[rev-vdW-DF2] TiSe2 (space group P-3c1): volume of the conventional unit cell (Z = 8) = 513.5 Å³
[r2SCAN+D3(BJ)] rhombohedral C3H12InN (space group R3m): volume of the conventional unit cell (hexagonal axes, 51 atoms) = 512.4 Å³
[PBE] MgRuGe (space group P4/nmm): cell volume V (Z = 2) = 105.6 Å³
[PBE] Pr3PdNi4Si (space group Imma): cell volume = 667.4 Å³, number of formula units Z = 4
[CAM-B3LYP] rhombohedral KCdN3O6 (space group R3): unit cell volume (hexagonal axes, 33 atoms) = 460.8 Å³, volume per atom = 13.96 Å³
[r2SCAN] tetragonal CdBeSe2 (space group I-42d): unit-cell volume (Z = 4) = 354.9 Å³
[r2SCAN+rVV10] tetragonal Y2Ge2SCl (space group P4/nmm): conventional cell volume (Z = 2) = 248.6 Å³, volume per atom = 20.72 Å³
[r2SCAN+rVV10] orthorhombic MgCu2 (space group Cmcm): cell volume V (Z = 4) = 162.0 Å³, volume per atom = 13.50 Å³
[LDA] Nb5CoZn4 (space group P4/mmm): volume of the conventional unit cell = 147.6 Å³, number of atoms in the cell = 10, volume per atom = 14.76 Å³
[r2SCAN+rVV10] La4Zn3Bi8 (space group I-42m): cell volume (Z = 2) = 879.3 Å³
[PBE+D3(BJ)] tetragonal lead tetrafluoride (space group I4/mmm): volume of the unit cell (10 atoms) = 154.2 Å³
[GFN1-xTB (tight binding)] trigonal ordered GaP0.75As0.25 (space group P3m1): volume of the conventional unit cell = 182.9 Å³, number of atoms in the cell = 8
[PBEsol] rhombohedral TiGaO3 (space group R3c): conventional cell volume (hexagonal axes, Z = 6) = 305.4 Å³
[PET-MAD-S 1.6+D3(BJ) (machine-learned potential)] rhombohedral HfZrN2Cl2 (space group R3m): unit cell volume (hexagonal axes, 18 atoms) = 309.1 Å³
[HSE12s] CaHfN2 (space group I41/amd): unit cell volume = 205.1 Å³, number of atoms in the cell = 16, volume per atom = 12.82 Å³
[PBE] rhombohedral In3Al2As4P (space group R3m): unit cell volume (hexagonal axes) = 793.1 Å³, number of atoms in the cell = 30